DFT results

Crystal & Symmetry & Case & Functional & Remark & Result & experiment \\
\hline
triclinic InBrCl₂ & P-1 & - & r2SCAN+rVV10 & - & mean atomic volume 27.9 Å³/atom & - \\
monoclinic MgNa₂SiO₄ & Pc & - & r2SCAN & signs depend on the cell's orientation & piezoelectric strain coefficient d31 0.2 pC/N; piezoelectric strain coefficient d32 -0.7 pC/N; piezoelectric strain coefficient d33 0.4 pC/N; piezoelectric strain coefficient d35 6.1 pC/N & - \\
orthorhombic AlMnFe₂ & Immm & - & r2SCAN & - & imaginary part of the interband dielectric function at 0.5 eV 62; imaginary part of the interband dielectric function at 0.75 eV 57; imaginary part of the interband dielectric function at 1 eV 47; imaginary part of the interband dielectric function at 1.25 eV 32; imaginary part of the interband dielectric function at 1.5 eV 29; imaginary part of the interband dielectric function at 2 eV 27 & - \\
tetragonal Sn₄Ba & I4/mmm & - & r2SCAN & - & imaginary part of the interband dielectric function at 3 eV 12; imaginary part of the interband dielectric function at 5 eV 5.2 & - \\
tetragonal Ga₄V₂Ca & I4/mmm & - & r2SCAN & - & DOS at E_F 0.19 per eV per atom & - \\
ZrNb3Ga2C2 & P3m1 & - & r2SCAN & - & avg. Bader vol. (Zr) 13.6 Å³; avg. Bader vol. (Nb) 13.9 Å³; avg. Bader vol. (Ga) 20.5 Å³; avg. Bader vol. (C) 11.9 Å³ & - \\
triclinic C₂H₂BClF₃N & P-1 & under 1 GPa & M06-SX & - & computed lowest direct band-gap energy E_dir 6.791 eV & - \\
cubic OsWTa₂ & Fm-3m & - & r2SCAN & - & elastic shear modulus 144 GPa; elastic modulus 370 GPa & - \\
PrAgPb & P63mc & - & HSE06 & - & S (undoped, 300 K) -16 uV/K; S (undoped, 600 K) -25 uV/K; S (undoped, 900 K) -28 uV/K & - \\
hexagonal Cu₂Ni₃Ac & P6/mmm & - & r2SCAN & - & N_6d(E_F) of Ac in states/(eV·Ac atom) 0.35; N_5f(E_F) of Ac in states/(eV·Ac atom) 0.072; N_3d(E_F) of Ni in states/(eV·Ni atom) 0.68; N_3d(E_F) of Cu in states/(eV·Cu atom) 0.074 & - \\
monoclinic InZn₂Ag₆ & C2/c & - & r2SCAN & - & computed band-gap energy 0.00 eV & - \\
orthorhombic InSb & Pmma & - & r2SCAN+rVV10 & - & density 5.54 g/cm^3; cohesive energy (E_coh) 2.78 eV per atom; Fermi-level density of states 0.073 per eV per atom & InSb (cubic, F-43m): density = 5.78 g/cm³; InSb (zincblende, F-43m): cohesive energy = 2.8 eV per atom \\
monoclinic SnBa₂OF₆ & Cc & valence-band holes & HSE06 + spin-orbit coupling & The holes are so heavy that they may hop rather than move in bands, which the calculation assumes & (S²σ/τ)_max at T = 300 K 6.6 ×10¹⁰ W/(m K² s); (S²σ/τ)_max at T = 600 K 6.6 ×10¹⁰ W/(m K² s); (S²σ/τ)_max at T = 900 K 5.9 ×10¹⁰ W/(m K² s) & - \\
hexagonal molybdenum disulfide (0001)/orthorhombic SrCaGe(001) & - & - & r2SCAN+rVV10 & - & work of separation per unit area 0.77 J/m2; shortest interfacial contact distance 2.86 angstrom; interface dipole (ID) 2.09 eV & - \\
trigonal NiTlAtO₆ & P312 & - & HSE06 & - & computed E_g (one spin channel) 0.53 eV & - \\
ScAgZnIn & F-43m & - & r2SCAN & metallic, and in good metals electrons carry most of the heat & B/G ratio 2.78; longitudinal wave velocity 4.21 km s⁻¹; transverse speed of sound 2.08 km s⁻¹; average speed of sound 2.33 km s⁻¹; Θ_D 262 K; glass limit of κ_lat 0.66 W/(m·K) & - \\
monoclinic Ga₃Rh₂Ba₂ & P2₁/c & - & r2SCAN & - & per-atom electron population of the occupied Ba(5p) states 5.9; centroid of the occupied Ba 5p PDOS (E_F = 0) -13.98 eV; per-atom electron population of the occupied Rh(4d) states 8.5; centroid of the occupied Rh 4d PDOS (E_F = 0) -2.51 eV; per-atom electron population of the occupied Ga(4s) states 1.4; centroid of the occupied Ga 4s PDOS (E_F = 0) -6.26 eV & - \\
PtPdAuBi & F-43m & neutral Au vacancy, 32-atom cell & HSE12 & - & electronic density of states near the Fermi level (within about 0.4 eV) 0.252 states/eV per atom & - \\
orthorhombic PdNiAg₂Cs₂Se₄ & Pmm2 & - & BLYP & doubtful: it includes the strain energy of another functional's geometry & E_form -0.41 eV per atom & - \\
monoclinic ZrHfSeS₅ & Pm & - & HSE06 & - & computed band-gap energy 1.81 eV & - \\
Cd3ZnS4 & P-43m & electrons & r2SCAN + spin-orbit coupling & - & (S²σ/τ)_max at T = 300 K 1.6 ×10¹⁰ W/(m K² s); (S²σ/τ)_max at T = 600 K 4.5 ×10¹⁰ W/(m K² s); (S²σ/τ)_max at T = 900 K 8.0 ×10¹⁰ W/(m K² s) & - \\
monoclinic ordered In₀.₁₂₅Al₀.₈₇₅N & Cm & nitrogen-site carbon (C_N), crystallographic site 2a located at 0.28, 0, 0.67 & HSE06 & - & PL FWHM (300 K, electron capture, initial charge 0) 0.59 eV & - \\
hexagonal In₃AuPt₂La₃ & P-62m & - & r2SCAN & - & computed band gap including spin-orbit coupling 0.00 eV & - \\
tetragonal zirconium trialuminide (001)/fcc aluminum(100) & - & - & r2SCAN+rVV10 & - & work of separation per unit area 3.23 J/m2; shortest interfacial contact distance 2.90 angstrom; Φ(ZrAl₃) − Φ(Al) -0.0329 eV & - \\
orthorhombic FeGdB₄ & Pbam & - & r2SCAN & - & d ln μ/d ln V of the magnetic moment μ 0.63; B 188 GPa & - \\
monoclinic BiBa₂SbO₆(010) slab & - & 9.0 Å slab & HSE06 & - & CBM depth below vacuum 3.53 eV & - \\
tetragonal FeLaCaO₄ & I4mm & - & r2SCAN+U shifted to the HSE06 gap & - & index of refraction at 589 nm for light polarized perpendicular to the c-axis 2.17; refractive index for 589 nm light polarised parallel to the c-axis 2.16 & - \\
Ag2HgI4 & P-42m & interstitial Hg, in equilibrium with the phases into which the crystal would decompose & r2SCAN+rVV10 with HSE06 band edges & further charges may be stable & formation energy (charge +2, Fermi level at VBM) -0.87 eV; formation energy (charge +1, Fermi level at VBM) 0.11 eV; formation energy (charge 0, Fermi level at VBM) 1.06 eV & - \\
cubic CuCo₂Nb & Fm-3m & ε_biax = +1.5% in the (001) plane, all other strains zero & r2SCAN & - & lowest zone-centre optic mode frequency (negative when imaginary) 198.7 1/cm & - \\
Pt5Ge2 & P4/mmm & - & r2SCAN & - & N_5d(E_F) of Pt in states/(eV·Pt atom) 0.14; N_4s(E_F) of Ge in states/(eV·Ge atom) 0.008; N_4p(E_F) of Ge in states/(eV·Ge atom) 0.059 & - \\
CoFeAlO4 & P41 & - & r2SCAN+U & - & energy separation between the spin-up and spin-down valence band maxima 0.25 eV; onset of opposite-spin states above the bottom of the conduction band 1.00 eV & - \\
orthorhombic Cr₃V₃Si₂ & Pmm2 & - & r2SCAN & - & (ρλ)_max (worst transport axis) 28.5 ×10⁻¹⁶ Ω m² & - \\